Pm-3m ScF3(110) on Fddd Ag2SO4(011) / r²SCAN+rVV10 with HSE06 band edges / barrier height for holes going from ScF3 to Ag2SO4: -3.40 eV / barrier height for electrons going from Ag2SO4 to ScF3: 2.23 eV
Ag2BaGeS4 (001) [I-42m]/BaTe (100) [Fm-3m] heterojunction / r²SCAN+rVV10 with HSE06 band edges / barrier height for holes going from Ag2BaGeS4 to BaTe: 0.37 eV / barrier height for electrons going from BaTe to Ag2BaGeS4: -0.05 eV